First-principles data

r2SCAN run on BPPd6 in R-3, rhombohedral finished: Bader partial charge averaged over Pd sites = -0.09 e, Bader partial charge averaged over B sites = 0.30 e, Bader partial charge averaged over P sites = 0.23 e
r2SCAN+rVV10 run on Br6Na3Sm in R-3, rhombohedral finished: Bader partial charge averaged over Na sites = 0.88 e, Bader partial charge averaged over Sm sites = 2.04 e, Bader partial charge averaged over Br sites = -0.78 e